Calculated properties

CdHgMgO3 (space group Cc, No. 9)
functional: MACE-MPA-0 (machine-learned potential)
bulk modulus: 96 GPa